DFT results

We ran r2SCAN+rVV10 on kesterite Ag2ZnSiS4 (face: (0 0 1)) and found that its surface energy of the most stable (001) termination is 0.59 J m⁻² and its WF of the (001) termination with the lowest surface energy is 5.97 eV.